DFT results

## Ti2GeSi3 [Pmmn], at 600 K
r2SCAN results
cubic-to-harmonic force ratio in percent at classical thermal displacements: 20
percentage contribution of four-phonon processes to the scattering of heat-carrying phonons: 12
percentage of κ_lat carried by phonon coherences: 4